Q: What does r2SCAN give for MgPt5P [P4/mmm, no. 123]?
A: The absorptive part of the interband relative permittivity at 0.5 eV is 20, the absorptive part of the interband relative permittivity at 0.75 eV is 23, the absorptive part of the interband relative permittivity at 1 eV is 24, the absorptive part of the interband relative permittivity at 1.25 eV is 32, the absorptive part of the interband relative permittivity at 1.5 eV is 39 and the absorptive part of the interband relative permittivity at 2 eV is 32.

Task: estimate the r2SCAN result for Pd6Cu5Ga [Cmmm, no. 65].
Answer: absorptive part of the interband relative permittivity at 3 eV 9.6 and absorptive part of the interband relative permittivity at 5 eV 5.2